Simulation summary

## triclinic Ca2Sb3AsP2 (P1), in the Ba2Sb3AsP2 lattice
HSE06 hybrid DFT results
remark: doubtful: the result may have an error that comes from the set-up or the analysis
mean first-shell distance at the Ca site: 3.690 Å